Q: What does r2SCAN+rVV10 give for CaEu2I6 (space group No. 162)?
A: The volume of the conventional unit cell is 384.8 Å³ and the number of atoms in the cell is 9.

Task: estimate the RPBE result for TeCl4 (space group No. 15) (remark: it relaxed far from the starting structure).
Answer: cell volume V 3696 Å³, number of atoms in the cell 80 and volume per atom 46.20 Å³

Q: What does r2SCAN give for MgWOsZn (space group No. 216)?
A: The unit-cell volume (16 atoms) is 235.2 Å³ and the volume per atom is 14.70 Å³.

Q: What does r2SCAN+rVV10 give for HgAl2SiAs4 (space group No. 24)?
A: The volume of the unit cell (Z = 4) is 740.8 Å³.

Task: estimate the r2SCAN result for Gd5Pd2 (space group C2/c).
Answer: volume of the unit cell 793.5 Å³ and number of formula units Z 4

Task: estimate the SCAN result for pseudo-hollandite TlCr5Se8.
Answer: cell volume V (28 atoms) 602.6 Å³

Task: estimate the r2SCAN result for Al5P3AsSb (space group No. 160).
Answer: volume of the unit cell (hexagonal axes) 678.9 Å³ and number of atoms in the cell 30

Task: estimate the PBEsol result for Au (space group Im-3m).
Answer: conventional cell volume 34.15 Å³, number of atoms in the cell 2 and volume per atom 17.08 Å³

Q: What does PBEsol give for γ-CuI (space group No. 216)?
A: The cell volume is 209.6 Å³, the number of atoms in the cell is 8 and the volume per atom is 26.20 Å³.

Task: estimate the r2SCAN result for V2ZnN (space group No. 194).
Answer: unit cell volume (Z = 2) 92.11 Å³

Q: What does HISS give for La2Mg6SiGe (space group No. 38)?
A: The unit cell volume (20 atoms) is 486.8 Å³.

Q: What does r2SCAN give for NbWPt2 (space group No. 47)?
A: The unit-cell volume (Z = 1) is 62.80 Å³.